HSE06 with spin–orbit coupling run on Cd4ZnTe5 (space group R3m) finished: undoped Seebeck coefficient (a, 900 K) = -468 μV/K
HSE06 with spin–orbit coupling run on safflorite (CoAs2) (space group Pnnm) finished: undoped Seebeck coefficient (a, 300 K) = 4 μV/K, undoped Seebeck coefficient (a, 600 K) = 10 μV/K, undoped Seebeck coefficient (a, 900 K) = 13 μV/K, undoped Seebeck coefficient (b, 300 K) = 1 μV/K, undoped Seebeck coefficient (b, 600 K) = 2 μV/K, undoped Seebeck coefficient (b, 900 K) = -2 μV/K
HSE06 with spin–orbit coupling run on Ba3Sr2CaTe6 (space group C2/m) finished: undoped Seebeck coefficient (900 K) = -305 μV/K
r2SCAN with spin–orbit coupling run on Ag5BiF8 (space group I-4m2) (remark: The holes are so heavy that they may hop rather than move in bands, which the calculation assumes) finished: undoped Seebeck coefficient (900 K) = -814 μV/K
r2SCAN with spin–orbit coupling run on antifluorite Mg2Sn (space group Fm-3m) (remark: The undoped crystal's own electrons and holes change the coefficient by 10 μV/K or more up to 10¹⁹ per cm³ at 300 K, up to 10²⁰ at 600 K and up to 10²⁰ at 900 K, and the second set's often at heavier doping and lower temperature too. Those values, of which some even have their sign reversed, hang on the gap, and on giving electrons and holes the same relaxation time. r2SCAN usually makes a gap too narrow. HSE06 gives these bands a gap of 0.03 eV) finished: undoped Seebeck coefficient (300 K) = -45 μV/K, undoped Seebeck coefficient (600 K) = -47 μV/K, undoped Seebeck coefficient (900 K) = -56 μV/K
HSE06 with spin–orbit coupling run on NbRhSi (space group Pnma) finished: undoped Seebeck coefficient (c, 300 K) = 10 μV/K, undoped Seebeck coefficient (c, 600 K) = 10 μV/K, undoped Seebeck coefficient (c, 900 K) = 9 μV/K
r2SCAN with spin–orbit coupling run on ScInSe2 (space group R3m) (remark: The undoped crystal's own electrons and holes change the coefficient by 10 μV/K or more up to 10¹⁹ per cm³ at 300 K, up to 10¹⁹ at 600 K and up to 10²⁰ at 900 K, and the second set's often at heavier doping and lower temperature too. Those values, of which some even have their sign reversed, hang on the gap, and on giving electrons and holes the same relaxation time. r2SCAN usually makes a gap too narrow. HSE06 gives these bands a gap of 0.36 eV) finished: undoped Seebeck coefficient (a, 300 K) = -90 μV/K, undoped Seebeck coefficient (a, 600 K) = -80 μV/K, undoped Seebeck coefficient (a, 900 K) = -66 μV/K, undoped Seebeck coefficient (c, 300 K) = 57 μV/K, undoped Seebeck coefficient (c, 600 K) = 48 μV/K, undoped Seebeck coefficient (c, 900 K) = 58 μV/K
HSE06 with spin–orbit coupling run on LaAs2P3 (space group P21/m) finished: undoped Seebeck coefficient (600 K) = 0 μV/K
r2SCAN with spin–orbit coupling run on RhAsS (space group Pca21) (remark: The undoped crystal's own electrons and holes change the coefficient by 10 μV/K or more up to 10¹⁸ per cm³ at 900 K, and the second set's often at heavier doping and lower temperature too. Those values hang on the gap, and on giving electrons and holes the same relaxation time. r2SCAN usually makes a gap too narrow. HSE06 gives these bands a gap of 1.83 eV) finished: undoped Seebeck coefficient (a, 900 K) = 175 μV/K, undoped Seebeck coefficient (b, 900 K) = 237 μV/K, undoped Seebeck coefficient (c, 900 K) = 51 μV/K
r2SCAN with spin–orbit coupling run on CuAsO3 (space group R-3) (remark: The undoped crystal's own electrons and holes change the coefficient by 10 μV/K or more up to 10²¹ per cm³ at 300 K, up to 10²¹ at 600 K and up to 10²¹ at 900 K, and the second set's often at heavier doping and lower temperature too. Those values, of which some even have their sign reversed, hang on the overlap, and on giving electrons and holes the same relaxation time. r2SCAN can close a real gap. HSE06 gives these bands a gap of 0.80 eV; The holes are so heavy that they may hop rather than move in bands, which the calculation assumes) finished: undoped Seebeck coefficient (a, 300 K) = -51 μV/K, undoped Seebeck coefficient (a, 600 K) = -63 μV/K, undoped Seebeck coefficient (a, 900 K) = -68 μV/K, undoped Seebeck coefficient (c, 300 K) = -33 μV/K, undoped Seebeck coefficient (c, 600 K) = -54 μV/K, undoped Seebeck coefficient (c, 900 K) = -61 μV/K
r2SCAN with spin–orbit coupling run on Ag2BeSiTe4 (space group I-4) finished: undoped Seebeck coefficient (a, 600 K) = -157 μV/K, undoped Seebeck coefficient (a, 900 K) = -52 μV/K, undoped Seebeck coefficient (c, 600 K) = 77 μV/K, undoped Seebeck coefficient (c, 900 K) = 101 μV/K
r2SCAN with spin–orbit coupling run on ordered Sn0.125Ge0.875Te (space group R3m) (remark: The undoped crystal's own electrons and holes change the coefficient by 10 μV/K or more up to 10¹⁸ per cm³ at 600 K and up to 10¹⁹ at 900 K, and the second set's often at heavier doping and lower temperature too. Those values hang on the gap, and on giving electrons and holes the same relaxation time. r2SCAN usually makes a gap too narrow. HSE06 gives these bands a gap of 0.53 eV) finished: undoped Seebeck coefficient (a, 300 K) = 350 μV/K, undoped Seebeck coefficient (a, 600 K) = 209 μV/K, undoped Seebeck coefficient (a, 900 K) = 129 μV/K, undoped Seebeck coefficient (c, 300 K) = -136 μV/K, undoped Seebeck coefficient (c, 600 K) = -91 μV/K, undoped Seebeck coefficient (c, 900 K) = -57 μV/K
HSE06 with spin–orbit coupling run on ordered ZnTe0.25Se0.75 (space group R3m) finished: undoped Seebeck coefficient (900 K) = -350 μV/K
r2SCAN with spin–orbit coupling run on CuInSnS4 thiospinel (space group Imma) (remark: The undoped crystal's own electrons and holes change the coefficient by 10 μV/K or more up to 10¹⁸ per cm³ at 600 K and up to 10¹⁹ at 900 K, and the second set's often at heavier doping and lower temperature too. Those values, of which some even have their sign reversed, hang on the gap, and on giving electrons and holes the same relaxation time. r2SCAN usually makes a gap too narrow. HSE06 gives these bands a gap of 1.32 eV) finished: undoped Seebeck coefficient (a, 600 K) = -256 μV/K, undoped Seebeck coefficient (a, 900 K) = -226 μV/K, undoped Seebeck coefficient (b, 600 K) = -287 μV/K, undoped Seebeck coefficient (b, 900 K) = -243 μV/K, undoped Seebeck coefficient (c, 600 K) = -369 μV/K, undoped Seebeck coefficient (c, 900 K) = -283 μV/K
r2SCAN with spin–orbit coupling run on alpha-TiNI (space group Pmmn) (remark: The undoped crystal's own electrons and holes change the coefficient by 10 μV/K or more up to 10¹⁹ per cm³ at 300 K, up to 10²⁰ at 600 K and up to 10²⁰ at 900 K, and the second set's often at heavier doping and lower temperature too. Those values, of which some even have their sign reversed, hang on the gap, and on giving electrons and holes the same relaxation time. r2SCAN usually makes a gap too narrow. HSE06 gives these bands a gap of 0.47 eV) finished: undoped Seebeck coefficient (300 K) = -32 μV/K, undoped Seebeck coefficient (600 K) = -9 μV/K, undoped Seebeck coefficient (900 K) = 24 μV/K
r2SCAN with spin–orbit coupling run on LaTiO2N (space group I212121) finished: undoped Seebeck coefficient (900 K) = -154 μV/K